First-principles data

tetragonal Al2LaMg2 (I4/mmm) | r²SCAN | hull distance 24 meV atom⁻¹ | cohesive energy 3.21 eV per atom | total DOS at the Fermi energy 0.32 per eV per atom | unenhanced Sommerfeld coefficient γ 3.75 mJ/(mol K²) | calculated density 3.31 g/cm³
orthorhombic IrPTi (Pnma) | r²SCAN | hull distance 0.0 meV atom⁻¹ | cohesive energy 6.20 eV per atom | total DOS at the Fermi energy 0.20 per eV per atom | unenhanced Sommerfeld coefficient γ 1.38 mJ/(mol K²) | calculated density 10.84 g/cm³ | formation energy with SOC -1.119 eV per atom
cubic CmS (Fm-3m) | r²SCAN | hull distance 0.0 meV atom⁻¹ | cohesive energy 5.51 eV per atom | total DOS at the Fermi energy 0.48 per eV per atom | unenhanced Sommerfeld coefficient γ 1.35 ×10⁻⁴ k_B/K per atom | calculated density 10.4 g/cm³ | total magnetization 0.00 μB per formula unit
cubic O6Ra2RuSr (Fm-3m) | r²SCAN | hull distance 0.0 meV atom⁻¹ | cohesive energy 5.11 eV per atom | total DOS at the Fermi energy 0.56 per eV per atom | unenhanced Sommerfeld coefficient γ 13.2 mJ/(mol K²) | calculated density 7.62 g/cm³ | formation energy with SOC -2.302 eV per atom
SrCoRuP2 (I-4m2) | r²SCAN | hull distance 12 meV atom⁻¹ | cohesive energy 4.85 eV per atom | total DOS at the Fermi energy 0.33 per eV per atom | unenhanced Sommerfeld coefficient γ 3.95 mJ/(mol K²) | calculated density 5.88 g/cm³
NbPd5Al (P4/mmm) | r²SCAN | hull distance 57 meV atom⁻¹ | cohesive energy 4.91 eV per atom | total DOS at the Fermi energy 0.25 per eV per atom | unenhanced Sommerfeld coefficient γ 4.20 mJ/(mol K²) | calculated density 9.93 g/cm³
orthorhombic AgBa3Pt (Cmmm) | r²SCAN | hull distance 66 meV atom⁻¹ | cohesive energy 3.41 eV per atom | total DOS at the Fermi energy 0.54 per eV per atom | unenhanced Sommerfeld coefficient γ 6.35 mJ/(mol K²) | calculated density 5.83 g/cm³ | formation energy with SOC -0.445 eV per atom
monoclinic CrCu2F9Tl3 (C2/m) | r²SCAN+U | hull distance 31 meV atom⁻¹ | total DOS at the Fermi energy 0.08 per eV per atom | unenhanced Sommerfeld coefficient γ 2.9 mJ/(mol K²) | calculated density 7.32 g/cm³ | formation energy with SOC -2.120 eV per atom